compound, space group, functional, frequency of the most intense IR-active phonon [cm^-1], infrared intensity IIR of the strongest IR-active phonon [km/mol], total infrared absorption intensity [km/mol], wavenumber of the highest-lying longitudinal polar phonon [cm^-1], measured
hawleyite (cadmium sulphide), -, r²SCAN, 228, 564, 564, 293, "zone-centre LO phonon 305 cm⁻¹ (zincblende, approximate)"
Mo₃WSe₈, "P6̄m2, #187", r²SCAN+rVV10 and r²SCAN, 287, 254, 316, 355, -
Rb₂SiAs₂, "Ibam, #72", r²SCAN+rVV10 and r²SCAN, 344, 798, 1077, 401, -
Ag4CdGe2S7, Cc, r²SCAN, 235, 322, 3389, 423, -